| Formula | Space group | Theory | Result |
|---|---|---|---|
| TiSn$_{2}$O$_{6}$ | Cm | r2SCAN | formation energy -2.3 eV/atom |
| PaWBeB | P2$_{1}$2$_{1}$2$_{1}$ | PBEsol, from the Fermi surface | average plasma frequency 1.87 eV |